Computed values

CaMgSi<sub>2</sub>O<sub>6</sub> diopside, V<sub>O</sub> center, Wyckoff position 8f (0.14, 0.25, 0.68), at the chemical potential limit most favorable to the defect; r2SCAN with HSE06 band edges (remark: further charges may be stable); formation energy with Fermi level in mid gap 1.07 eV
orthorhombic KRbPdH<sub>2</sub> (potassium rubidium palladium hydride) in Cmcm; LDA (remark: doubtful: it includes the strain energy of another functional's geometry); energy of formation -0.3 eV/atom
monoclinic C<sub>5</sub>FeO<sub>5</sub> in C2/c, under an applied pressure of 0.5 GPa; HSE06+BSE; energy of the lowest bright exciton 2.441 eV
SrAg2ZrF8 in Pmmm; r2SCAN shifted to the HSE06 gap; refractive index at 589 nm (along a) 1.60; refractive index at 589 nm (along b) 1.62; refractive index at 589 nm (along c) 1.61
monoclinic NaMgBO<sub>3</sub> in C2/c; r2SCAN; density 2.97 g/cm³; energy above competing phases -5 meV/atom; cohesive energy 5.54 eV/atom
orthorhombic Co<sub>6</sub>NiRh intermetallic in Amm2; r2SCAN; magnetisation 1.71 T; spin polarisation at Fermi level -65 %
CaAgScF6 in P42nm; r2SCAN; rms displacement at 298 K (F, c) 0.140 Å; rms displacement at 298 K (F, perpendicular to c) 0.169 Å
rhombohedral LiRhO<sub>2</sub> (0001)/cubic AlP (110) heterojunction; r2SCAN+rVV10 with HSE06 band edges; valence offset (film less substrate) -0.92 eV; conduction offset (film less substrate) 0.20 eV
Mg5PdIn2 in I4/mmm, +1% biaxial strain in the (001) plane; HSE03 (remark: doubtful); density of states within about 0.2 eV of the Fermi level 0.389 states/eV per atom
orthorhombic La<sub>2</sub>P<sub>4</sub>O<sub>13</sub> in C222<sub>1</sub>; r2SCAN shifted to the HSE06 gap; refractive index at 589 nm (along a) 1.58; refractive index at 589 nm (along b) 1.60; refractive index at 589 nm (along c) 1.61
monoclinic CaNTe in P2<sub>1</sub>/c; r2SCAN+rVV10 shifted to the HSE06 gap; refractive index at 589 nm (perpendicular to the bc plane) 2.30; refractive index at 589 nm (along b) 2.39; refractive index at 589 nm (along c) 2.45
C6H6Li2O6 in C2/m; r2SCAN and r2SCAN+rVV10; electronic permittivity 3.18; ionic permittivity 2.69; refractive index 1.78; birefringence 0.072; reflectance below the gap 0.079; electronic polarisability 17.5 Å³ per formula unit